| crystal | symmetry | system | method | min(ET − EV, EC − ET) for the deepest defect level [eV] | donor level below the CBM [eV] | energy of the defect's acceptor level (E_VBM = 0) [eV] | E_f(H_i⁺, EF = E_VBM) [eV] |
|---|---|---|---|---|---|---|---|
| AsTeS2 | P1, triclinic | H interstitial defect | r²SCAN+rVV10, against HSE06's band edges | 0.70 | 0.81 | 0.70 | 0.59 |